Calculations on delta-Ni₂Al₃ (P3̄m1, #164) with PBEsol yield a cell volume V of 67.44 Å³, a number of atoms in the cell of 5 and a volume per atom of 13.49 Å³.

Calculations on ZnMgS₂ (R3m, #160) with PBEsol yield a unit cell volume (hexagonal axes) of 499.7 Å³ and a number of formula units Z of 6.

Calculations on alpha-thallium with CHGNet 0.3.0 (machine-learned potential) yield a unit cell volume of 63.08 Å³ and a number of atoms in the cell of 2.

With MACE-MPA-0 (machine-learned potential), we obtain for Zr₂SnSrO₆ (Pmm2, #25) a conventional cell volume (10 atoms) of 150.3 Å³ and a volume per atom of 15.03 Å³.

With r2SCAN, we obtain for Ta2Fe4GaAl (P4/mmm) a volume of the unit cell of 100.8 Å³ and a number of atoms in the cell of 8.

With PBEsol, we obtain for CuAgIrRh (P3m1, #156) a unit-cell volume of 55.99 Å³ and a number of formula units Z of 1.

Calculations on Y₅Si₃N₉ (Cmce, #64) with HSE06 yield a volume of the conventional unit cell (136 atoms) of 1707 Å³.

Calculations on β-tin germanium with MACE-MPA-0 (machine-learned potential) yield a unit cell volume of 78.51 Å³ and a number of atoms in the cell of 4.

Calculations on WO3 (P4/nmm) with vdW-DF3-opt1 yield a cell volume of 112.2 Å³, a number of atoms in the cell of 8 and a volume per atom of 14.02 Å³.

With r2SCAN, we obtain for LaCaSi (P6₃/mmc, #194) a volume of the conventional unit cell of 161.6 Å³ and a number of formula units Z of 2.

With PET-MAD-S 1.6 (machine-learned potential), we obtain for hcp iron (P6₃/mmc, #194) a cell volume V of 19.67 Å³ and a number of atoms in the cell of 2.

Calculations on Mg₂PbGeBi₄ (I4̄, #82) with PBEsol yield a volume of the unit cell of 582.3 Å³ and a number of atoms in the cell of 16.

With TM, we obtain for GaLi₂Ca (Fm3̄m, #225) a unit-cell volume (Z = 4) of 305.5 Å³ and a volume per atom of 19.09 Å³.

With PBE+D3(BJ), we obtain for orthorhombic silicon disulfide a unit cell volume of 284.0 Å³ and a number of atoms in the cell of 12.

With r2SCAN, we obtain for BeRh₅Sc₂B₂ (P4/mbm, #127) a volume of the unit cell of 250.0 Å³ and a number of formula units Z of 2.

Calculations on TiBa₂OF₆ (Cc, #9) with r2SCAN yield a volume of the unit cell (Z = 4) of 614.8 Å³.

Calculations on GaDy₄SbS₉ (Aea2, #41) with HSE06 yield a cell volume of 2624 Å³ and a number of formula units Z of 8.

Calculations on ZnHg₂Cd₃Te₆ (Cm, #8) with r2SCAN yield a unit cell volume of 819.9 Å³ and a number of atoms in the cell of 24.

Calculations on ScB₄As₅ (R3m, #160) with SevenNet-l3i5 (machine-learned potential) yield a cell volume V (hexagonal axes, 30 atoms) of 473.6 Å³.

Calculations on In₂NaI₃ (Immm, #71) with PBEsol yield a cell volume (12 atoms) of 450.5 Å³ and a volume per atom of 37.54 Å³.

Calculations on α-lithium nitridovanadate with r2SCAN yield a unit-cell volume of 217.9 Å³ and a number of atoms in the cell of 24.

With SOGGA, we obtain for CdPbSe₂ (I4̄2d, #122) a unit-cell volume (16 atoms) of 526.0 Å³.

Calculations on NaBiS2 (R-3m) with r2SCAN yield a cell volume V (hexagonal axes, 12 atoms) of 286.8 Å³ and a volume per atom of 23.90 Å³.

With PBEsol, we obtain for CoIr₃ (P6̄m2, #187) a unit cell volume (Z = 1) of 53.30 Å³.